DFT results

Within r2SCAN+rVV10, Sr7MgBi4I4 [Pc, #7] is found to have a magnetic moment of 0.00 Bohr magnetons per atom.

When NdCuAl (P-62m) is measured, the saturation moment per atom is 0.6 μB (Fe2P type, printed per rare-earth atom). Within r2SCAN, NdCuAl [P-62m, #189] (remark: 4f moments left out) is found to have a magnetic moment of 0.00 Bohr magnetons per atom.

Within r2SCAN, FeCo4Ni2CuB4 [Pm, #6] is found to have a magnetic moment of 0.00 Bohr magnetons per atom.

TiAlO3 [Pnma] was studied in r2SCAN, where its magnetic moment equals 0.20 Bohr magnetons per atom.